DFT results

LDA predicts that Ac1 Ba1 O6 Sc1 Zr1 in C2/m has a unit cell volume (40 atoms) of 548.0 Å³.
PBE0 gives Al1 B4 N5 in I-4 a unit-cell volume of 132.5 Å³, a number of formula units Z of 2 and a volume per atom of 6.623 Å³.
Stillinger-Weber (force field) gives Cd3 Se5 Zn2 in Imm2 a conventional cell volume of 512.0 Å³, a number of formula units Z of 2 and a volume per atom of 25.60 Å³.
PBE+D3(BJ) predicts that C2 I2 La1 Y1 in Cm has a unit cell volume of 308.6 Å³ and a number of formula units Z of 2.
vdW-DF-cx gives FeSO4 in Pnma a conventional cell volume (Z = 4) of 281.3 Å³.
HSE06 predicts that C4 Ti1 W3 in Cmm2 has a unit-cell volume of 165.0 Å³, a number of formula units Z of 2 and a volume per atom of 10.31 Å³.
LDA predicts that skutterudite IrAs3 has a unit cell volume of 599.7 Å³ and a number of formula units Z of 8.
BLYP predicts that Cu2 Mg1 Mo1 in P4/mmm has a unit cell volume of 59.64 Å³, a number of atoms in the cell of 4 and a volume per atom of 14.91 Å³.
HSE06 gives Hg4 Mg2 Mn1 Te8 Zn1 in I-42m a unit cell volume (32 atoms) of 1079 Å³ and a volume per atom of 33.72 Å³.
Stillinger-Weber (force field) gives Hg3 S4 Zn1 in P-43m a volume of the unit cell of 190.1 Å³, a number of atoms in the cell of 8 and a volume per atom of 23.76 Å³.
PET-MAD-S 1.6 (machine-learned potential) gives Ti5Mo in Cmmm a conventional cell volume (12 atoms) of 204.3 Å³ and a volume per atom of 17.02 Å³.
mBEEF gives KNaMgZnP2 in Pmm2 a unit cell volume (6 atoms) of 133.7 Å³.
PBEsol predicts that C2 P1 Sb1 Ti4 in P-6m2 has a volume of the unit cell (8 atoms) of 106.9 Å³.
r2SCAN+rVV10 predicts that KSrSb in P63/mmc has a conventional cell volume of 207.7 Å³, a number of atoms in the cell of 6 and a volume per atom of 34.61 Å³.
PBE+U gives Eu3 Ga2 P4 in C2/c a volume of the conventional unit cell of 886.3 Å³, a number of atoms in the cell of 36 and a volume per atom of 24.62 Å³.
optB88-vdW predicts that Cd1 O2 Sn1 in P4mm has a volume of the unit cell (Z = 1) of 72.32 Å³.
r2SCAN predicts that N1 Sc2 Sn1 in P-3m1 has a volume of the unit cell of 68.40 Å³ and a number of formula units Z of 1.
HSE06 gives Ag2 S3 Si1 in Cc a volume of the conventional unit cell of 514.8 Å³ and a number of atoms in the cell of 24.
SevenNet-0+D3(BJ) (machine-learned potential) predicts that Ge1 Hf2 O8 Si1 in Imm2 has a cell volume V of 255.3 Å³ and a number of formula units Z of 2.
PET-OMat-S (machine-learned potential) gives Ga1 In6 P7 in R3m a unit cell volume (hexagonal axes, Z = 3) of 1077 Å³.
SevenNet-l3i5 (machine-learned potential) gives N1 O2 Sr1 Ta1 in P4mm a unit cell volume (Z = 1) of 68.58 Å³.
EAM (force field) gives Mo2 Pd1 Pt7 W2 in Pmm2 a cell volume V (Z = 1) of 189.0 Å³.
r2SCAN+rVV10 predicts that Be1 Cu1 In1 Mg1 Te4 in I-4 has a unit cell volume of 457.1 Å³ and a number of atoms in the cell of 16.
r2SCAN predicts that O1 Sc3 in R-3c has a unit cell volume (hexagonal axes) of 426.5 Å³ and a number of atoms in the cell of 24.
r2SCAN predicts that Ce3 H12 Pd4 in Im-3m has a unit cell volume (38 atoms) of 420.3 Å³ and a volume per atom of 11.06 Å³.
r2SCAN gives K1 S3 in C2 a volume of the conventional unit cell (16 atoms) of 490.6 Å³.
MACE-MPA-0 (machine-learned potential) predicts that Nb1 Sb1 Se4 in Cmmm has a unit-cell volume (12 atoms) of 330.8 Å³.
MACE-MPA-0 (machine-learned potential) predicts that rutile MoO2 in P42/mnm has a unit cell volume (6 atoms) of 73.19 Å³ and a volume per atom of 12.20 Å³.
PBEsol gives In1 P1 Te1 Zn1 in R3m a unit-cell volume (hexagonal axes, 12 atoms) of 319.1 Å³ and a volume per atom of 26.59 Å³.
BEEF-vdW gives TiNbSe2Te2 in P3m1 a cell volume (Z = 1) of 154.6 Å³.
PBEsol gives CoAg5 in Cmmm (remark: not the ground state) a conventional cell volume (Z = 2) of 189.1 Å³.
r2SCAN predicts that Co2 Sn4 Zn1 in R-3m has a cell volume V (hexagonal axes) of 400.1 Å³ and a number of atoms in the cell of 21.